Calculated properties

formula	symmetry	case	theory	remark	result
Pd4CuSb	Cmmm	-	r2SCAN meta-GGA	-	elastic constant C44 80.1 GPa; elastic constant C55 2.9 GPa; elastic constant C66 75.5 GPa
O8P2W	C2/m	fluorine dopant on an oxygen site, on the 4i (0.01, 0, 0.76) site	r²SCAN+rVV10 with HSE06 band edges	further charges may be stable; Its formation energy is below zero at every Fermi level, so either the crystal takes up this defect in bulk, or a competing phase that would limit it isn't listed	(+/0) level relative to the valence band maximum 2.51 eV; (+/0) level's depth below the conduction band minimum 1.08 eV
Hg3TeSe2	Cc	-	r²SCAN + spin-orbit coupling	The undoped crystal's own electrons and holes change the coefficient by 10 μV/K or more up to 10¹⁹ per cm³ at 300 K, up to 10²⁰ at 600 K and up to 10²⁰ at 900 K, and the second set's often at heavier doping and lower temperature too. Those values, of which some even have their sign reversed, hang on the gap, and on giving electrons and holes the same relaxation time. r2SCAN can close a real gap. HSE06 gives these bands a gap of 0.01 eV	undoped Seebeck coefficient at 300 K -54 uV/K; undoped Seebeck coefficient at 600 K -50 uV/K; undoped Seebeck coefficient at 900 K -44 uV/K
Be2GeHo2O7 melilite	-	-	BSE on r²SCAN	-	linear dichroism at the O 1s absorption edge 0.65 Mb; BSE depth of the lowest-energy O K-edge XAS peak below the CBM 1.8 eV
NiZr3	Cmcm	-	SevenNet-0 (machine-learned potential)	-	enthalpy of formation -0.22 eV per atom
BeCdO2	Pmc21	-	DFT (PBEsol)	-	ΔE (vs. Pmn21 phase) -21.98 meV atom⁻¹
GaTa	Cmmm	-	HSE06 hybrid DFT	-	V/N 16.4 Å^3/atom
CdCu2GeS2Te2	Fmm2	-	r2SCAN meta-GGA	-	enthalpy of formation -0.33 eV per atom
MgZr9In2	P4/mmm	-	r2SCAN meta-GGA	-	intraband plasma frequency 2.94 eV; Fermi-surface rms average of vF 2.76 ×10⁵ m/s; interconnect figure of merit ρλ 16.9 ×10⁻¹⁶ Ω m²; smallest principal plasma frequency 2.93 eV; maximum Drude plasma frequency 2.95 eV; figure of merit ρλ along the optimal transport axis 16.7 ×10⁻¹⁶ Ω m²
LaNiRh4Sn2	R-3m	-	r2SCAN meta-GGA	-	V/N 17.8 Å^3/atom
La2Rh4PdGe3	P-4m2	-	r2SCAN meta-GGA	-	intraband plasma frequency 3.06 eV; Fermi-surface rms average of vF 3.86 ×10⁵ m/s; interconnect figure of merit ρλ 21.0 ×10⁻¹⁶ Ω m²; smallest principal plasma frequency 2.00 eV; maximum Drude plasma frequency 3.47 eV; figure of merit ρλ along the optimal transport axis 16.6 ×10⁻¹⁶ Ω m²
ordered In0.5Al0.5P0.5Sb0.5	Pmm2	at 0.5 gigapascals	PBEsol+D3(BJ)+SOC	-	theoretical direct band gap 0.168 eV
C6H12CaO12Zn	C2/c	-	r²SCAN+rVV10	-	ΔE_hull 69 meV atom⁻¹; cohesive energy 4.69 eV per atom; crystal density 2.23 g/cc
ordered Hg0.4Cd0.6	C2/m	-	DFT (PBEsol)	-	bulk modulus B 52 GPa
AsInTe3	P21/m	T/K = 300	r²SCAN+rVV10	-	ω at 50% κph accumulation (100 nm grains) 32 1/cm; ω at 90% κph accumulation (100 nm grains) 90 1/cm
BiCa3O	Pm-3m	-	r²SCAN+rVV10	the magnetic order is undecided	total magnetic moment per atom 0.04 Bohr magnetons per atom
Ag2SiS3	P21/c	-	r2SCAN meta-GGA	-	per cent change in a-axis length for a unit-cell volume change of 1 per cent 0.34; axial strain εb (%) at a volume strain of 1% 0.23; percent c-axis strain at 1% volumetric strain 0.51
CaSc2Te4	C2/m	-	r2SCAN meta-GGA	-	V/N 32.2 Å^3/atom
KClF6	R-3	-	PET-MAD-S 1.6+D3(BJ) (machine-learned potential)	-	V/N 13.5 Å^3/atom
NiFeSe4	P21/c	at 300 K	r2SCAN meta-GGA	-	median free path of the heat carriers 30 nm; median group velocity of heat-carrying phonons 2.6 km/s; median relaxation time τ of the heat carriers 12 ps
Ba4O11Zr4	Amm2	-	MACE-MPA-0 (machine-learned potential)	doubtful; without LO-TO splitting	highest optical phonon frequency at Γ 697 1/cm
CuLa3Se7Sn	P63	nitrogen dopant on a selenium site, Wyckoff position 2b at (1/3, 2/3, 0.19), growth conditions that minimize the defect formation energy	r²SCAN+rVV10 with HSE06 band edges	further charges may be stable	formation energy for EF in the middle of the band gap 2.46 eV
Cs2Mn3S4	Ibam	-	r²SCAN+U	-	G 16 GPa; Young's modulus 41 GPa
ZnHg4S4Se	P1	-	Stillinger-Weber (force field)	-	bulk modulus B 68 GPa
Ir5Al	P4/mmm	on the lattice of Au5Al	HSE06 hybrid DFT	doubtful: it relaxed to a cell whose proportions differ from the given one's by over 8%	D(E) averaged from about 0.2 eV below to about 0.2 eV above EF 0.588 states/eV per atom; c11 84.03 GPa; c12 157.9 GPa; c13 97.49 GPa; c33 97.76 GPa; c44 -8.99 GPa
AuH5Rb2	I4mm	with the lattice vectors of Cs2AuH5	DFT (PBEsol)	-	wavenumber of the lowest-lying optical phonon at the Brillouin zone centre (negative if imaginary) 47.40 1/cm; ε∞ (isotropic average) 3.036; directionally averaged long-wavelength refractive index 1.742; linear birefringence (e-ray index minus o-ray index) 0.202
BaSiF6	F-43m	-	HSE06 hybrid DFT	-	theoretical minimum vertical gap between the valence and conduction bands 10.09 eV
Ag2AuSn4	C2/m	-	r2SCAN meta-GGA	-	unscreened Drude ħω_p 6.36 eV; minimum unscreened plasma energy over polarizations 5.91 eV; energy of the lowest-lying plasmon 11.98 eV; localised surface plasmon Q factor (−ε1/ε2) for 633 nm light 1.0; solar absorptance αs (opaque) 23 %; fraction of daylight transmitted by a 10-nm-thick film 19 %
AuCs5S2Se	P4/mmm	-	r²SCAN+D4	-	ε∞ (isotropic average) 3.124; directionally averaged long-wavelength refractive index 1.768
AsP2S3Sc6	C2/m	-	r2SCAN meta-GGA	-	mean atoms-in-molecules (AIM) basin volume for Sc 10.7 Å^3; mean atoms-in-molecules (AIM) basin volume for As 28.2 Å^3; mean atoms-in-molecules (AIM) basin volume for P 26.8 Å^3; mean atoms-in-molecules (AIM) basin volume for S 25.7 Å^3
Hf3NbFe4	P4/mmm	-	r2SCAN meta-GGA	-	resistivity–mean free path product along the worst axis 18.4 ×10⁻¹⁶ Ω m²
AcRbSSe	R3m	-	r²SCAN+rVV10 shifted to the HSE06 gap	-	threshold energy for direct absorption of 1 per micrometer 3.77 eV; theoretical E_onset − Eg 0.15 eV; threshold energy for direct absorption of 10 per micrometer 3.95 eV; optical absorption coefficient for vertical transitions at a wavelength of 589 nm 0.00 per μm; theoretical maximum power conversion efficiency of a 0.5 μm thick solar cell from direct absorption 0.3 %